When a (10-1)-oriented Cs2RbGaOS2 surface (P21/c) is calculated with r2SCAN, the surface energy is 0.22 J/m2.
When a (11-20)-oriented Na2CdSTe surface (P3m1) (9.1 Å film) is calculated with LDA (remark: doubtful: it includes the strain energy of another functional's geometry), the surface energy is 0.44 J/m2.
When the (100) surface of MoN (Pnma) (ending in N over 2 Mo) is calculated with r2SCAN, the surface energy is 2.76 J/m2.
We ran r2SCAN on the (001) surface of Sc2FeC2 (C2/m) (10.8 Å film) and found that its surface energy is 2.18 J/m2.
We ran r2SCAN on the (101) surface of Ca5LaCo6N6 (C222) and found that its surface energy is 1.49 J/m2.
We ran r2SCAN on a (213)-oriented TaNiPt2 surface (I4/mmm) (no spin) and found that its surface energy is 2.61 J/m2.
When a (101)-oriented MnAs2 surface (Pnnm) is calculated with r2SCAN, the surface energy is 0.69 J/m2.
When a (121)-oriented ScTiO3 surface (Pnma) is calculated with r2SCAN, the surface energy is 1.35 J/m2.
When the (31-1) surface of ScIn22MoSe30S6 (Cm) is calculated with r²SCAN+rVV10 (remark: perhaps lowered by a distortion), the surface energy is 0.55 J/m2.
We ran r2SCAN on a (101)-oriented CsAsOF2 surface (P212121) and found that its surface energy is 0.17 J/m2.
When a (100)-oriented MgMnB24C4 surface (Imm2) is calculated with r2SCAN, the surface energy is 2.74 J/m2.
We ran r2SCAN on a (10-1)-oriented YAgSn2S4 surface (P2/m) (terminated by half a plane of AgSn over S) and found that its surface energy is 0.17 J/m2.
When a (001)-oriented Ga2VMoO6 surface (C2/c) (terminated by 3 O over Ga) is calculated with r²SCAN+U, the surface energy is 1.26 J/m2.
When a (011)-oriented CNS2F5 surface (P-1) is calculated with r²SCAN+rVV10, the surface energy is 0.10 J/m2.
We ran r2SCAN on a (11-20)-oriented Cu3TeS3Cl surface (R3m) (terminated by half a plane of S over Cu) and found that its surface energy is 0.41 J/m2.
When a (001)-oriented La3Ta2N5S2 surface (I4/mmm) (terminated by S over La) is calculated with r2SCAN, the surface energy is 0.38 J/m2.